DFT results

When S-site N (N_{S}) in GaCuSeS (I212121) (in the growth that favours it most) is calculated with r2SCAN with HSE06 band edges, the formation energy at the VBM for charge state 0 is 2.46 eV and the formation energy at the VBM for charge state -1 is 2.62 eV. When a Hf-site vacancy (v_{Hf}) in cubic V2HfO7 (Pa-3) (in the growth that favours it most) is calculated with r2SCAN with HSE06 band edges, the formation energy at the VBM for charge state +3 is 3.68 eV, the formation energy at the VBM for charge state +1 is 5.95 eV, the formation energy at the VBM for charge state 0 is 7.39 eV, the formation energy at the VBM for charge state -1 is 9.11 eV and the formation energy at the VBM for charge state -4 is 16.70 eV.